Simulation summary

HfTa5Mn6 in Cmmm, #65 / DFT-r2SCAN / energy above hull 31 meV/atom / cohesive energy 5.56 eV/atom / states at Fermi level 0.37 per eV per atom / unenhanced Sommerfeld coefficient 10.6 mJ/(mol K²) / density 13.67 g/cm³ / formation energy with spin-orbit coupling -0.115 eV/atom
Ti8ZnC4 in C2/m, #12 / DFT-r2SCAN / energy above hull 44 meV/atom / cohesive energy 6.03 eV/atom / states at Fermi level 0.57 per eV per atom / unenhanced Sommerfeld coefficient 17.4 mJ/(mol K²) / density 4.75 g/cm³
CaMg2Au4 in Immm, #71 / DFT-r2SCAN / energy above hull 50 meV/atom / cohesive energy 3.37 eV/atom / states at Fermi level 0.29 per eV per atom / unenhanced Sommerfeld coefficient 4.76 mJ/(mol K²) / density 10.2 g/cm³ / formation energy with spin-orbit coupling -0.628 eV/atom
Ag6ReF12 in R-3 / DFT-r2SCAN / energy above hull 71 meV/atom / cohesive energy 3.41 eV/atom / states at Fermi level 0.39 per eV per atom / unenhanced Sommerfeld coefficient 17.3 mJ/(mol K²) / density 6.02 g/cm³ / formation energy with spin-orbit coupling -1.554 eV/atom
Sr3In4Pb in Cmcm, #63 / DFT-r2SCAN / energy above hull 14 meV/atom / cohesive energy 2.86 eV/atom / states at Fermi level 0.19 per eV per atom / unenhanced Sommerfeld coefficient 3.52 mJ/(mol K²) / density 6.10 g/cm³ / formation energy with spin-orbit coupling -0.643 eV/atom
NbNi6Ga in P-6m2 / DFT-r2SCAN / energy above hull 75 meV/atom / cohesive energy 4.88 eV/atom / states at Fermi level 0.44 per eV per atom / unenhanced Sommerfeld coefficient 8.24 mJ/(mol K²) / density 9.25 g/cm³
La2Bi2O7 in Fd-3m, #227 / DFT-r2SCAN / energy above hull 59 meV/atom / cohesive energy 5.23 eV/atom / states at Fermi level 0.49 per eV per atom / unenhanced Sommerfeld coefficient 12.8 mJ/(mol K²) / density 7.70 g/cm³ / formation energy with spin-orbit coupling -2.205 eV/atom
BaMg2Cu in Cmcm / DFT-r2SCAN / energy above hull 35 meV/atom / cohesive energy 2.41 eV/atom / states at Fermi level 0.59 per eV per atom / unenhanced Sommerfeld coefficient 5.52 mJ/(mol K²) / density 3.76 g/cm³
SrMg4Ag5 in P4/mmm, #123 / DFT-r2SCAN / energy above hull 57 meV/atom / cohesive energy 2.47 eV/atom / states at Fermi level 0.41 per eV per atom / unenhanced Sommerfeld coefficient 9.7 mJ/(mol K²) / density 6.00 g/cm³
Eu2CoAl4Ge2 in I4/mmm, #139 / DFT-r2SCAN / energy above hull 0.0 meV/atom / cohesive energy 4.06 eV/atom / states at Fermi level 0.54 per eV per atom / unenhanced Sommerfeld coefficient 11.34 mJ/(mol K²) / density 5.84 g/cm³
CaCuGe in P63/mmc, #194 / DFT-r2SCAN / energy above hull 28 meV/atom / cohesive energy 3.77 eV/atom / states at Fermi level 0.49 per eV per atom / unenhanced Sommerfeld coefficient 3.45 mJ/(mol K²) / density 4.75 g/cm³
Sr3Pt2Al2 in Pbcm, #57 / DFT-r2SCAN / energy above hull 44 meV/atom / cohesive energy 4.20 eV/atom / states at Fermi level 0.50 per eV per atom / unenhanced Sommerfeld coefficient 8.26 mJ/(mol K²) / density 6.47 g/cm³ / formation energy with spin-orbit coupling -0.761 eV/atom
Mg2NbRh4In in P4/mmm, #123 / DFT-r2SCAN / energy above hull 0.0 meV/atom / cohesive energy 4.88 eV/atom / states at Fermi level 0.25 per eV per atom / unenhanced Sommerfeld coefficient 4.72 mJ/(mol K²) / density 9.00 g/cm³
Nb3P in I-4, #82 / DFT-r2SCAN / energy above hull 28 meV/atom / cohesive energy 6.37 eV/atom / states at Fermi level 0.65 per eV per atom / unenhanced Sommerfeld coefficient 6.12 mJ/(mol K²) / density 7.80 g/cm³; vs observed: Nb3P (P42/n): density 7.875 g/cm³ (X-ray)
Lu2FeAl4Ge2 in I4/mmm, #139 / DFT-r2SCAN / energy above hull 0.0 meV/atom / cohesive energy 4.48 eV/atom / states at Fermi level 0.37 per eV per atom / unenhanced Sommerfeld coefficient 7.92 mJ/(mol K²) / density 6.84 g/cm³
Y2Rh3PdIn2 in P3m1, #156 / DFT-r2SCAN / energy above hull 89 meV/atom / cohesive energy 4.92 eV/atom / states at Fermi level 0.54 per eV per atom / unenhanced Sommerfeld coefficient 10.24 mJ/(mol K²) / density 8.74 g/cm³
HfAgAu2 in Fm-3m / DFT-r2SCAN / energy above hull 77 meV/atom / cohesive energy 4.39 eV/atom / states at Fermi level 0.52 per eV per atom / unenhanced Sommerfeld coefficient 4.92 mJ/(mol K²) / density 15.61 g/cm³ / formation energy with spin-orbit coupling -0.390 eV/atom
Fe2Co in P4/mmm, #123 / DFT-r2SCAN / energy above hull 1 meV/atom / cohesive energy 4.85 eV/atom / states at Fermi level 0.38 per eV per atom / unenhanced Sommerfeld coefficient 2.67 mJ/(mol K²) / density 8.22 g/cm³
CaSc4O6 in Cmcm, #63 / DFT-r2SCAN / energy above hull 50 meV/atom / cohesive energy 6.67 eV/atom / states at Fermi level 0.32 per eV per atom / unenhanced Sommerfeld coefficient 8.2 mJ/(mol K²) / density 4.11 g/cm³
Pd2AgBi in P4/mmm, #123 / DFT-r2SCAN / energy above hull 71 meV/atom / cohesive energy 3.47 eV/atom / states at Fermi level 0.33 per eV per atom / unenhanced Sommerfeld coefficient 3.12 mJ/(mol K²) / density 11.97 g/cm³ / formation energy with spin-orbit coupling -0.089 eV/atom
Zr2O in P312, #149 / DFT-r2SCAN / energy above hull 28 meV/atom / cohesive energy 6.70 eV/atom / states at Fermi level 0.39 per eV per atom / unenhanced Sommerfeld coefficient 2.76 mJ/(mol K²) / density 6.86 g/cm³
NbIr8 in I4/mmm, #139 / DFT-r2SCAN / energy above hull 53 meV/atom / cohesive energy 7.30 eV/atom / states at Fermi level 0.76 per eV per atom / unenhanced Sommerfeld coefficient 16.02 mJ/(mol K²) / density 20.73 g/cm³ / formation energy with spin-orbit coupling -0.253 eV/atom
NbMnCoPt in Pmmm, #47 / DFT-r2SCAN / energy above hull 155 meV/atom / cohesive energy 5.34 eV/atom / states at Fermi level 0.60 per eV per atom / unenhanced Sommerfeld coefficient 5.64 mJ/(mol K²) / density 11.91 g/cm³ / formation energy with spin-orbit coupling -0.327 eV/atom
NaV2Cl6 in C2/m, #12 / r2SCAN+U / energy above hull 0.0 meV/atom / states at Fermi level 0.31 per eV per atom / unenhanced Sommerfeld coefficient 6.66 mJ/(mol K²) / density 2.68 g/cm³
CaFe2Al2C in P4/mmm, #123 / DFT-r2SCAN / energy above hull 215 meV/atom / cohesive energy 4.43 eV/atom / states at Fermi level 0.31 per eV per atom / unenhanced Sommerfeld coefficient 4.38 mJ/(mol K²) / density 4.15 g/cm³
La2Ag2In in P4/mbm, #127 / DFT-r2SCAN / energy above hull 16 meV/atom / cohesive energy 3.63 eV/atom / states at Fermi level 0.74 per eV per atom / unenhanced Sommerfeld coefficient 8.75 mJ/(mol K²) / density 7.41 g/cm³
BaCuGe2 in R-3m, #166 / DFT-r2SCAN / energy above hull 106 meV/atom / cohesive energy 3.79 eV/atom / states at Fermi level 0.30 per eV per atom / unenhanced Sommerfeld coefficient 2.80 mJ/(mol K²) / density 6.28 g/cm³
SrIrIn3Ga in Pmma, #51 / DFT-r2SCAN / energy above hull 67 meV/atom / cohesive energy 3.63 eV/atom / states at Fermi level 0.20 per eV per atom / unenhanced Sommerfeld coefficient 2.82 mJ/(mol K²) / density 8.29 g/cm³ / formation energy with spin-orbit coupling -0.472 eV/atom
BaPdZnSn2 in P4/nmm, #129 / DFT-r2SCAN / energy above hull 31 meV/atom / cohesive energy 3.45 eV/atom / states at Fermi level 0.40 per eV per atom / unenhanced Sommerfeld coefficient 4.75 mJ/(mol K²) / density 7.27 g/cm³ / formation energy with spin-orbit coupling -0.623 eV/atom
Ca3MgNi in C2/m, #12 / DFT-r2SCAN / energy above hull 53 meV/atom / cohesive energy 2.56 eV/atom / states at Fermi level 0.83 per eV per atom / unenhanced Sommerfeld coefficient 9.75 mJ/(mol K²) / density 2.19 g/cm³
Sc3NiAl2C in Fd-3m / DFT-r2SCAN / energy above hull 0.0 meV/atom / cohesive energy 5.19 eV/atom / states at Fermi level 0.36 per eV per atom / unenhanced Sommerfeld coefficient 6.02 mJ/(mol K²) / density 3.91 g/cm³
PrZn in Pm-3m, #221 / DFT-r2SCAN / energy above hull 0.0 meV/atom / states at Fermi level 1.03 per eV per atom / unenhanced Sommerfeld coefficient 4.86 mJ/(mol K²) / density 6.76 g/cm³